{"formula": "NbFeGa", "sg": "Imma, No. 74", "xc": "r²SCAN", "second-order elastic constant C44 [GPa]": 112, "second-order elastic constant C55 [GPa]": 102, "second-order elastic constant C66 [GPa]": 101}
{"formula": "Mg2Rh3Ga", "sg": "P4/mmm", "xc": "r²SCAN", "second-order elastic constant C11 [GPa]": 252, "second-order elastic constant C12 [GPa]": 108, "second-order elastic constant C13 [GPa]": 101, "second-order elastic constant C33 [GPa]": 226, "second-order elastic constant C44 [GPa]": 88.8, "second-order elastic constant C66 [GPa]": 88.6}
{"formula": "BaSiO3", "sg": "P212121, No. 19", "xc": "r²SCAN", "second-order elastic constant C44 [GPa]": 20.0, "second-order elastic constant C55 [GPa]": 29.8, "second-order elastic constant C66 [GPa]": 47.5}
{"formula": "Ca2LaRhO6", "sg": "P21/c, No. 14", "xc": "r²SCAN", "second-order elastic constant C11 [GPa]": 196, "second-order elastic constant C12 [GPa]": 115, "second-order elastic constant C13 [GPa]": 83.2, "second-order elastic constant C22 [GPa]": 213, "second-order elastic constant C23 [GPa]": 63.8, "second-order elastic constant C33 [GPa]": 193}
{"formula": "SrMo(PO4)2", "sg": "P-1", "xc": "r2SCAN+U", "second-order elastic constant C24 [GPa]": -26.9, "second-order elastic constant C25 [GPa]": 8.2, "second-order elastic constant C26 [GPa]": 4.4, "second-order elastic constant C34 [GPa]": -18.3, "second-order elastic constant C35 [GPa]": 28.5, "second-order elastic constant C36 [GPa]": -3.4}
{"formula": "Sc5MgAl6", "sg": "Immm, No. 71", "xc": "r²SCAN", "second-order elastic constant C44 [GPa]": 93.0, "second-order elastic constant C55 [GPa]": 14.1, "second-order elastic constant C66 [GPa]": 94.7}
{"formula": "Cr2Ni9Sn", "sg": "P4/mmm, No. 123", "xc": "r²SCAN", "second-order elastic constant C11 [GPa]": 255, "second-order elastic constant C12 [GPa]": 158, "second-order elastic constant C13 [GPa]": 160, "second-order elastic constant C33 [GPa]": 249, "second-order elastic constant C44 [GPa]": 128, "second-order elastic constant C66 [GPa]": 131}
{"formula": "Ti3Pt4Bi2Sb2", "sg": "I-42m, No. 121", "xc": "r²SCAN", "second-order elastic constant C11 [GPa]": 172, "second-order elastic constant C12 [GPa]": 104, "second-order elastic constant C13 [GPa]": 100, "second-order elastic constant C33 [GPa]": 166, "second-order elastic constant C44 [GPa]": 51.6, "second-order elastic constant C66 [GPa]": 59.0}
{"formula": "Pb3Zr2TiO9", "sg": "Cm, No. 8", "xc": "r²SCAN", "second-order elastic constant C44 [GPa]": 59.1, "second-order elastic constant C55 [GPa]": 58.5, "second-order elastic constant C66 [GPa]": 61.8, "second-order elastic constant C15 [GPa]": 31.3, "second-order elastic constant C25 [GPa]": 8.4, "second-order elastic constant C35 [GPa]": 5.8}
{"formula": "Pd2SbTe", "sg": "P-6m2, No. 187", "xc": "r²SCAN", "second-order elastic constant C11 [GPa]": 149, "second-order elastic constant C12 [GPa]": 103, "second-order elastic constant C13 [GPa]": 79.5, "second-order elastic constant C33 [GPa]": 157, "second-order elastic constant C44 [GPa]": 30.2}
{"formula": "In4SnSe4", "sg": "Pa-3, No. 205", "xc": "r2SCAN+rVV10", "second-order elastic constant C11 [GPa]": 44.5, "second-order elastic constant C12 [GPa]": 22.8, "second-order elastic constant C44 [GPa]": 20.4}
{"formula": "CuPtPS2", "sg": "Cmc21, No. 36", "xc": "r²SCAN", "second-order elastic constant C44 [GPa]": 35.6, "second-order elastic constant C55 [GPa]": 55.2, "second-order elastic constant C66 [GPa]": 58.7}